First-principles data

Calculations on KP4N7 (Pnma) with r2SCAN yield a unit cell volume (48 atoms) of 565.0 Å³ and a volume per atom of 11.77 Å³. With LDA, we obtain for rhombohedral lanthanum gallate (R-3c, No. 167) a unit cell volume (hexagonal axes) of 341.8 Å³, a number of formula units Z of 6 and a volume per atom of 11.39 Å³. Calculations on SnSiO<sub>3</sub> (P2/c, No. 13) with r2SCAN0 yield a volume of the unit cell of 882.6 Å³ and a number of formula units Z of 12. With PBE+D3(BJ), we obtain for WVS2Se2 (P-6m2, #187) a conventional cell volume (6 atoms) of 108.5 Å³. Calculations on NiHoC<sub>2</sub> (Amm2, No. 38) with r2SCAN yield a cell volume of 94.80 Å³ and a number of atoms in the cell of 8. With optB88-vdW, we obtain for CdPd2Zn (Fm-3m) a volume of the unit cell of 256.6 Å³, a number of formula units Z of 4 and a volume per atom of 16.04 Å³. Calculations on AlGa<sub>2</sub>N<sub>3</sub> (P3m1, No. 156) with PET-OMAD-S (machine-learned potential) yield a volume of the conventional unit cell of 66.51 Å³ and a number of formula units Z of 1. With r2SCAN, we obtain for chromium trihydride (R-3c, No. 167) a conventional cell volume (hexagonal axes) of 191.0 Å³ and a number of formula units Z of 6. Calculations on Pb2SeTe (P4/mmm) with PBEsol yield a volume of the conventional unit cell of 123.7 Å³ and a number of formula units Z of 1. Calculations on ZnAg<sub>3</sub> (Pm-3m, No. 221) with r2SCAN yield a volume of the unit cell (4 atoms) of 65.88 Å³ and a volume per atom of 16.47 Å³. Calculations on FePd (R-3m, No. 166) with EAM (force field) yield a volume of the unit cell (hexagonal axes, Z = 3) of 79.69 Å³. With PBEsol, we obtain for Mo<sub>2</sub>NbY (P2/m, No. 10) a unit cell volume (4 atoms) of 73.53 Å³.